DFT results

Formula & Symmetry & Theory & Result \\
\hline
MoRe2O9 & P4/mmm & PBE & unit-cell volume 162.2 Å³; number of formula units Z 1; volume per atom 13.52 Å³ \\
Zr2MnZn & Fm-3m & r2SCAN & unit cell volume 301.1 Å³; number of formula units Z 4 \\
Sr$_2$LaPaBi$_4$ & P2/m, monoclinic & r²SCAN+rVV10 & cell volume V 289.4 Å³; number of formula units Z 1 \\
ZnAlGeN$_3$ & I$\bar{4}$2d, tetragonal & r2SCAN & unit cell volume 528.0 Å³; number of atoms in the cell 48; volume per atom 11.00 Å³ \\
BaIn4As2 & C2/m & PBEsol & unit cell volume (14 atoms) 383.8 Å³ \\
skutterudite CoAs$_3$ & - & vdW-DF2 & unit cell volume 632.3 Å³; number of atoms in the cell 32 \\
C12H16Cl2AuN4O8 & P-1 & LDA & unit cell volume (43 atoms) 385.3 Å³ \\
TeSeO$_4$ & Pmc2$_1$, orthorhombic & r²SCAN+rVV10 & conventional cell volume (12 atoms) 171.0 Å³ \\
Ge$_2$BiInTe$_5$ & Cm, monoclinic & PBEsol & cell volume V (18 atoms) 541.1 Å³; volume per atom 30.06 Å³ \\
Hg$_3$ZnSeTe$_3$ & Pmm2, orthorhombic & SOGGA & unit cell volume 248.0 Å³; number of formula units Z 1; volume per atom 31.00 Å³ \\
Ga3N2P & I-4m2 & LDA & volume of the conventional unit cell (Z = 2) 164.4 Å³ \\
Cr4Mg & I4/m & vdW-DF3-opt1 & unit-cell volume (10 atoms) 123.0 Å³ \\